DFT results

r2SCAN predicts that Zn3LaN3 (#194) has a volume of 13.3 Å³/atom.
r2SCAN predicts that Na2U2O7 (C2/m) has an electron mass (along b) of 8.4 m_e and an electron mass (along c) of 14 m_e.
r2SCAN+rVV10 gives K3ICl2 (#164) a computed least direct gap with spin-orbit coupling of 3.91 eV.
PBE0 gives CuSr6Ba23O30 (#1) a volume of 20.2 Å³/atom.
r2SCAN predicts that NpMnSe3 (#63) has a cohesive energy of 4.38 eV/atom, a density of 7.64 g/cm³ and a formation energy with spin-orbit coupling of -1.331 eV/atom.
r2SCAN gives SnCu2CaS4 (#121) (remark: signs depend on the cell's orientation) an electrons' part of the Pockels coefficient (r41) of 2.12 pm/V and an electrons' part of the Pockels coefficient (r63) of 2.23 pm/V.
r2SCAN+U predicts that BaMnAsO6 (P312) has an absorption of a small sphere in water (400 to 700 nm) of 2.6 μm²/μm³ and an absorption of a small sphere in water (700 to 1350 nm) of 11 μm²/μm³.
r2SCAN predicts that Y2ScZn3 (P4/mmm) (remark: metallic, and in good metals electrons carry most of the heat) has an electronic thermal conductivity by Wiedemann Franz at 300 K of 17 W/(m K), a bulk over shear modulus of 1.73, a longitudinal sound speed of 4.78 km/s, a transverse sound speed of 2.73 km/s, a mean sound speed of 3.03 km/s, a Debye temperature of 326 K and a minimum lattice thermal conductivity of 0.74 W/(m K).